DFT results

Te2O2SeS in No. 6 | HSE06+D3 | lattice constant b: 3.594 Å | lattice constant c: 7.759 Å | density: 5.406 g/cm³ | mean distance to the nearest neighbour: 2.121 Å | β of the conventional cell: 97.13 ° | shortest distance from S to its first shell of neighbours: 2.487 Å
C2H3AuClN in No. 11 | r²SCAN+D3(BJ) | lattice constant b: 6.155 Å | lattice constant c: 9.050 Å | density: 4.132 g/cm³ | mean distance to the nearest neighbour: 1.358 Å | β of the conventional cell: 92.78 °